Computed values

With r2SCAN, we obtain for Ca4PdGa [C2/c] (remark: elastically unstable) a crystallographic density Dx of 3.11 g/cm3.